[r2SCAN+D3(BJ)-ATM] Zr₃TaS₈ (space group #166): cell volume V (hexagonal axes) = 803.4 Å³, number of atoms in the cell = 36, volume per atom = 22.32 Å³
[r²SCAN] MnFe₄ (space group #166) (remark: doubtful): cell volume V (hexagonal axes, Z = 3) = 185.7 Å³, volume per atom = 12.38 Å³